{"formula": "As1 Cu1 Hg2 Se4", "sg": "Cm, monoclinic", "xc": "r²SCAN+rVV10", "density [g/cm³]": 6.82, "energy above competing phases [meV/atom]": 73, "cohesive energy [eV/atom]": 2.57}
{"formula": "Ge1 Mn1 O4", "sg": "Pnc2, orthorhombic", "xc": "r2SCAN", "density [g/cm³]": 5.82, "energy above competing phases [meV/atom]": 33, "cohesive energy [eV/atom]": 4.96}
{"formula": "CoO₂H (cobalt oxyhydroxide)", "sg": "Pnnm, orthorhombic", "xc": "r2SCAN", "density [g/cm³]": 5.64, "cohesive energy [eV/atom]": 4.42, "experiment": "CoO2H (R-3m): density 4.72 g/cm³"}
{"formula": "Be5 Mg1 P4", "sg": "P2₁/c, monoclinic", "xc": "r2SCAN", "density [g/cm³]": 2.33, "energy above competing phases [meV/atom]": 8, "cohesive energy [eV/atom]": 3.87}
{"formula": "Ga16 H1 Ni2 Sc4", "sg": "I4mm, tetragonal", "case": "no spin", "xc": "r2SCAN", "density [g/cm³]": 6.49, "cohesive energy [eV/atom]": 3.61, "states at Fermi level [per eV per atom]": 0.292}
{"formula": "wurtzite mercury telluride", "xc": "PBEsol", "density [g/cm³]": 7.867, "mean distance to the nearest neighbour [Å]": 2.821, "lattice constant a [Å]": 4.602, "lattice constant c [Å]": 7.553, "mean distance from the Hg site to its 4 nearest neighbours [Å]": 2.823, "experiment": "HgTe (F-43m): density 8.17 g/cm³"}
{"formula": "Mg2 O6 Tc1 Ti1", "sg": "R3, rhombohedral", "xc": "r²SCAN+U", "density [g/cm³]": 4.64, "energy above competing phases [meV/atom]": 30}
{"formula": "CsAlMo₂O₈ (cesium aluminum molybdate)", "sg": "P3̄m1, trigonal", "xc": "PBE", "density [g/cm³]": 3.45, "energy above competing phases [meV/atom]": -34, "cohesive energy [eV/atom]": 5.78}
{"formula": "Pa1 Si1", "sg": "Cmcm, orthorhombic", "xc": "r2SCAN", "density [g/cm³]": 10.10, "cohesive energy [eV/atom]": 5.98, "states at Fermi level [per eV per atom]": 1.563}
{"formula": "C1 La2 Ru1", "sg": "R3̄m, rhombohedral", "xc": "r2SCAN", "density [g/cm³]": 7.46, "energy above competing phases [meV/atom]": 519, "cohesive energy [eV/atom]": 5.27, "states at Fermi level [per eV per atom]": 0.74}
{"formula": "Pb7Te6I2", "sg": "P1", "xc": "PBEsol", "density [g/cm³]": 7.62}
{"formula": "alpha-GeTe", "sg": "R3m", "xc": "r²SCAN+rVV10", "density [g/cm³]": 6.12, "cohesive energy [eV/atom]": 3.33, "experiment": "density 6.14 g/cm³, cohesive energy 589 kJ/mol, or 3.05 eV per atom (heats of formation)"}
{"formula": "La1 Pt4 Si2", "sg": "P4₂/mnm, tetragonal", "xc": "r2SCAN", "density [g/cm³]": 13.56, "energy above competing phases [meV/atom]": 122, "cohesive energy [eV/atom]": 6.11, "states at Fermi level [per eV per atom]": 0.52}
{"formula": "Br1 F1 Gd1", "sg": "R3m, rhombohedral", "xc": "r²SCAN+rVV10", "density [g/cm³]": 6.44, "cohesive energy [eV/atom]": 4.96}
{"formula": "Al1 Au1", "sg": "Pnma, orthorhombic", "xc": "r²SCAN+rVV10", "density [g/cm³]": 10.89, "energy above competing phases [meV/atom]": -2, "cohesive energy [eV/atom]": 4.16, "states at Fermi level [per eV per atom]": 0.23, "experiment": "Al1 Au1 (monoclinic B31, P21/m): density 10.7 g/cm³"}
{"formula": "In1 Na2 Sn1", "sg": "P4/mmm, tetragonal", "xc": "r²SCAN+rVV10", "density [g/cm³]": 4.60, "energy above competing phases [meV/atom]": 72, "cohesive energy [eV/atom]": 2.29, "states at Fermi level [per eV per atom]": 0.39}
{"formula": "Cu2AgSn", "sg": "P-6m2", "xc": "r2SCAN", "density [g/cm³]": 8.282, "mean distance to the nearest neighbour [Å]": 2.540, "lattice constant a [Å]": 4.112, "lattice constant c [Å]": 4.842, "mean distance from the Cu site to its 8 nearest neighbours [Å]": 2.604}
{"formula": "Hf1 Mo2 Ta1", "sg": "Fm3̄m, cubic", "xc": "PBE", "density [g/cm³]": 13.06, "energy above competing phases [meV/atom]": 57, "cohesive energy [eV/atom]": 6.86, "states at Fermi level [per eV per atom]": 1.21}
{"formula": "LaSbN2", "sg": "P212121", "xc": "r²SCAN+rVV10", "density [g/cm³]": 6.80, "energy above competing phases [meV/atom]": 130, "cohesive energy [eV/atom]": 4.87}
{"formula": "Pb1 Se1 Sr3", "sg": "Pm3̄m, cubic", "xc": "r²SCAN+rVV10", "density [g/cm³]": 4.69, "cohesive energy [eV/atom]": 3.45, "states at Fermi level [per eV per atom]": 0.006}
{"formula": "LiOH·4H2O", "sg": "Cm", "xc": "r²SCAN+D4", "density [g/cm³]": 1.53, "energy above competing phases [meV/atom]": 55}
{"formula": "MnF4", "sg": "Cmce", "xc": "r²SCAN+rVV10", "density [g/cm³]": 3.91, "energy above competing phases [meV/atom]": 44, "cohesive energy [eV/atom]": 3.96}
{"formula": "BaPt2B2", "sg": "Fddd", "xc": "r2SCAN", "density [g/cm³]": 10.75, "cohesive energy [eV/atom]": 5.68, "states at Fermi level [per eV per atom]": 0.48}
{"formula": "copper(I) bromide-IV", "xc": "r²SCAN+rVV10", "density [g/cm³]": 5.58, "energy above competing phases [meV/atom]": 51, "cohesive energy [eV/atom]": 3.11, "experiment": "CuBr (F-43m): cohesive energy 134.8 kcal/mol, or 2.923 eV per atom (298 K); CuBr (zincblende, F-43m): density 5.169 g/cm³ (single crystal, 300 K, X-ray density)"}